Computed values

Compound  Space group  System  Theory  Remark  Highest-frequency Γ mode without LO–TO splitting [1/cm]
LiGe$_2$As$_3$  Imm2  -  PET-OMat-S (machine-learned potential)  without LO-TO splitting  391
Ag2CdO4  I41/a  -  DFT-r2SCAN  without LO-TO splitting  612
GaSeI  P2$_1$/m  -  r2SCAN+D3(BJ)  without LO-TO splitting  292
LiAgMoO$_4$  I$\bar{4}$  -  MACE-MPA-0 (machine-learned potential)  without LO-TO splitting  811
Mg$_2$HgZnTe$_4$  Pmm2  +0.8% biaxial strain in the (100) plane  DFT-r2SCAN  without LO-TO splitting  259
Li6S2Se  I4/mmm  +1.5% biaxial strain in the (001) plane  DFT-PBEsol  without LO-TO splitting  472
TcP$_3$  Pnma  -  DFT-r2SCAN  without LO-TO splitting  548
Be$_4$FeSn  F$\bar{4}$3m  -  PET-OMat-S (machine-learned potential)  without LO-TO splitting  723
orthorhombic TaZrLa₂Ge₂  Immm, no. 71  -  DFT-HSE06  without LO-TO splitting  209
ordered CdSe$_{0.6}$Te$_{0.4}$  R3m  -1.5% uniaxial strain along [0001]  MACE-MPA-0 (machine-learned potential)  without LO-TO splitting  182
PdO$_2$ (palladium(IV) oxide)  Pa$\bar{3}$  -  SevenNet-l3i5 (machine-learned potential)  without LO-TO splitting  770
Rb2LiYI6  Fm-3m  -  DFT-PBEsol  without LO-TO splitting  218
In2GaP3  Immm  -  PET-MAD-S 1.6 (machine-learned potential)  without LO-TO splitting  276
CuAu-ordered Ga$_{0.5}$Al$_{0.5}$N  -  +3.38% shear strain between [100] and [001]  DFT-PBEsol  without LO-TO splitting  693
CaCuF$_5$  C2/c  -  DFT-r2SCAN  without LO-TO splitting  584
TaRuNiAl  F$\bar{4}$3m  -  PET-OMat-S (machine-learned potential)  without LO-TO splitting  286
Zr$_6$NO  R$\bar{3}$  -  DFT-PBEsol  without LO-TO splitting  520
Hf6Al2N  Fm-3m  -  DFT-r2SCAN  without LO-TO splitting  500
Ca$_4$ZnO$_5$  I4  -  rigid-ion Morse (force field)  without LO-TO splitting  563
9R copper  -  -  DFT-PBEsol  without LO-TO splitting  235
Ta2SnVS8  Pmm2  -  rVV10  without LO-TO splitting  372
Mn$_5$As  Cmmm  -  DFT-PBEsol  doubtful; without LO-TO splitting  306
CuMnTe4O10  P42/nbc  -  r2SCAN+U  without LO-TO splitting  765
KTl$_2$InF$_6$  I4/m  -  DFT-r2SCAN  has imaginary modes; without LO-TO splitting  492